When In2AlGaAs2Sb2 in Pm is calculated with r²SCAN+D4, the conventional cell volume is 226.8 Å³, the number of formula units Z is 1 and the volume per atom is 28.35 Å³.
When WTiO4 in Cmmm is calculated with MACE-MPA-0 (machine-learned potential) (remark: doubtful: it relaxed to a cell whose proportions differ from the given one's by over 8%), the cell volume V (Z = 2) is 138.7 Å³.
When stillwellite-type BaBPO5 is calculated with r2SCAN meta-GGA, the unit-cell volume is 308.6 Å³, the number of formula units Z is 3 and the volume per atom is 12.86 Å³.
We ran PET-MAD-S 1.6 (machine-learned potential) on Sn3Si in R3m and found that its unit cell volume (hexagonal axes) is 376.2 Å³ and its number of atoms in the cell is 12.
We ran r2SCAN meta-GGA on MgZn15Si8O40 in P1 and found that its volume of the unit cell is 869.1 Å³, its number of formula units Z is 1 and its volume per atom is 13.58 Å³.
We ran SOGGA on Ir3Mn3Mo3Si2Ge in Imm2 (remark: doubtful) and found that its volume of the conventional unit cell (24 atoms) is 316.2 Å³ and its volume per atom is 13.18 Å³.
We ran r²SCAN+rVV10 on Au3YP2 in C2/c and found that its cell volume is 494.2 Å³, its number of atoms in the cell is 24 and its volume per atom is 20.59 Å³.
When cubic CdS in F-43m is calculated with DFT (PBEsol), the cell volume (8 atoms) is 198.6 Å³ and the volume per atom is 24.83 Å³.
When PtCoSi2 in P4mm is calculated with DFT (PBEsol), the volume of the conventional unit cell (4 atoms) is 50.76 Å³ and the volume per atom is 12.69 Å³.
When AsGa2Al2N5 in R3m is calculated with HSE06 hybrid DFT, the volume of the conventional unit cell (hexagonal axes) is 352.0 Å³ and the number of atoms in the cell is 30.
When NbScO4 in P-4m2 is calculated with BLYP, the unit cell volume is 67.43 Å³, the number of formula units Z is 1 and the volume per atom is 11.24 Å³.
When RuK3Cl6 in P21/c is calculated with r²SCAN+rVV10, the unit cell volume (20 atoms) is 539.6 Å³ and the volume per atom is 26.98 Å³.
We ran MACE-MPA-0 (machine-learned potential) on AlBNP in P3m1 and found that its unit-cell volume (4 atoms) is 46.94 Å³ and its volume per atom is 11.74 Å³.
When PtNb2Ta3 in Cmmm is calculated with DFT (PBEsol), the unit-cell volume (12 atoms) is 204.1 Å³ and the volume per atom is 17.01 Å³.
We ran r2SCAN meta-GGA on CaCo2SiSn in I4mm and found that its cell volume (Z = 2) is 171.3 Å³.
We ran r2SCAN meta-GGA on bcc Ta and found that its volume of the unit cell is 36.10 Å³ and its number of atoms in the cell is 2.
We ran HSE12 on AuY in Cmcm and found that its volume of the conventional unit cell (Z = 4) is 191.7 Å³ and its volume per atom is 23.96 Å³.
When Ti2LaKO6 in Pmm2 is calculated with PET-MAD-S 1.6 (machine-learned potential), the cell volume V is 119.2 Å³ and the number of formula units Z is 1.
When Al3TlP4 in P3m1 is calculated with r2SCAN meta-GGA, the conventional cell volume (8 atoms) is 176.7 Å³ and the volume per atom is 22.09 Å³.
We ran DFT (PBEsol) on HgAg2GeS4 in I-4 and found that its cell volume (Z = 2) is 359.4 Å³ and its volume per atom is 22.47 Å³.
We ran DFT (PBE) on NiSb in Fm-3m and found that its unit cell volume (8 atoms) is 145.2 Å³.
When Sc3La3As2S in Cm is calculated with DFT (PBEsol), the volume of the unit cell is 442.8 Å³ and the number of formula units Z is 2.
We ran DFT-LDA on ZnCd3Se2Te2 in Cm and found that its volume of the unit cell is 460.2 Å³, its number of atoms in the cell is 16 and its volume per atom is 28.76 Å³.
When LiNiO2 in Fd-3m is calculated with PET-OMat-S (machine-learned potential), the unit cell volume is 554.2 Å³, the number of atoms in the cell is 64 and the volume per atom is 8.660 Å³.
We ran r²SCAN+rVV10 on Cs3AcU2Te6 in C2/m and found that its cell volume V (24 atoms) is 1028 Å³.
We ran r2SCAN meta-GGA on Zn2GeSiSbAs3 in P1 and found that its cell volume V is 187.2 Å³, its number of formula units Z is 1 and its volume per atom is 23.40 Å³.
When NiAu5Ir4 in P4/mmm is calculated with DFT (PBEsol), the conventional cell volume (Z = 1) is 150.6 Å³.
We ran DFT-LDA on Ag3Sb in Pmm2 and found that its unit cell volume (Z = 1) is 72.90 Å³.
We ran r²SCAN+rVV10 on PbSn9O20 in P2/m and found that its conventional cell volume is 365.4 Å³, its number of formula units Z is 1 and its volume per atom is 12.18 Å³.
We ran rev-vdW-DF2 on h-BN and found that its unit cell volume is 35.91 Å³ and its number of atoms in the cell is 4.
We ran rigid-ion Morse (force field) on GeSi3O8 in Cmmm and found that its unit cell volume is 206.7 Å³ and its number of atoms in the cell is 24.
When SnMoTe4 in P3m1 is calculated with r²SCAN+rVV10, the unit-cell volume (Z = 1) is 176.1 Å³ and the volume per atom is 29.34 Å³.